compound  space group  theory  remark  result
Ba1 La2 Ni9  R-3m, No. 166  r²SCAN  -  elastic constant C11 160 GPa; elastic constant C12 96.0 GPa; elastic constant C13 78.9 GPa; elastic constant C33 183 GPa; elastic constant C44 37.1 GPa; elastic constant C14 9.1 GPa
Ag4 Au3 In2  C2/m, No. 12  r²SCAN  -  elastic constant C46 7.0 GPa
Ga1 In2 Ir2  Immm, No. 71  r²SCAN  -  elastic constant C11 253 GPa; elastic constant C12 127 GPa; elastic constant C13 122 GPa; elastic constant C22 331 GPa; elastic constant C23 98.3 GPa; elastic constant C33 189 GPa
MoPd2Au2  P-3m1  r²SCAN  -  elastic constant C11 250 GPa; elastic constant C12 209 GPa; elastic constant C13 113 GPa; elastic constant C33 232 GPa; elastic constant C44 22.4 GPa; elastic constant C14 -6.6 GPa
Bi1 Ca2 Ga1 P1  P2₁/m, No. 11  r2SCAN+rVV10  elastically unstable  elastic constant C46 10.7 GPa
Ca1 Pd1 Si1 Zn2  Imm2, No. 44  r²SCAN  -  elastic constant C44 33.2 GPa; elastic constant C55 34.2 GPa; elastic constant C66 24.5 GPa
Al8 Ge3 Sr14  R-3, No. 148  r²SCAN  -  elastic constant C11 52.5 GPa; elastic constant C12 18.6 GPa; elastic constant C13 19.0 GPa; elastic constant C33 61.5 GPa; elastic constant C44 22.4 GPa; elastic constant C14 -2.1 GPa
Al2 S5 Zn2  P2₁, No. 4  r²SCAN  -  elastic constant C46 -0.1 GPa
calcium nitride  C2/m, No. 12  r²SCAN  -  elastic constant C44 19.2 GPa; elastic constant C55 31.4 GPa; elastic constant C66 63.8 GPa; elastic constant C15 3.0 GPa; elastic constant C25 8.2 GPa; elastic constant C35 -3.9 GPa
Ag1 S8 Ti4  C2/m, No. 12  r²SCAN  -  elastic constant C44 10.0 GPa; elastic constant C55 9.5 GPa; elastic constant C66 54.0 GPa; elastic constant C15 0.8 GPa; elastic constant C25 -1.8 GPa; elastic constant C35 -0.7 GPa
Au1 Zn3 Zr4  Pmm2, No. 25  r²SCAN  -  elastic constant C44 59.9 GPa; elastic constant C55 25.8 GPa; elastic constant C66 81.6 GPa
Li2 Nd2 Si3  Cmcm, No. 63  r²SCAN  -  elastic constant C11 138 GPa; elastic constant C12 32.9 GPa; elastic constant C13 46.5 GPa; elastic constant C22 161 GPa; elastic constant C23 28.6 GPa; elastic constant C33 121 GPa
LiBaAlF6  P21/c  r²SCAN  -  elastic constant C44 29.9 GPa; elastic constant C55 35.3 GPa; elastic constant C66 29.5 GPa; elastic constant C15 -0.5 GPa; elastic constant C25 3.7 GPa; elastic constant C35 -8.7 GPa
HfGaSi  Cmcm  r²SCAN  -  elastic constant C44 83.5 GPa; elastic constant C55 139 GPa; elastic constant C66 95.0 GPa
C4 Hf8 N3 O1  R-3m, No. 166  r²SCAN  -  elastic constant C11 500 GPa; elastic constant C12 129 GPa; elastic constant C13 140 GPa; elastic constant C33 469 GPa; elastic constant C44 190 GPa; elastic constant C14 -14.5 GPa
Cu1 K2 O7 P2  P-42₁m, No. 113  r2SCAN and HSE06  -  elastic constant C11 136 GPa; elastic constant C12 49.1 GPa; elastic constant C13 25.1 GPa; elastic constant C33 58.6 GPa; elastic constant C44 20.5 GPa; elastic constant C66 46.0 GPa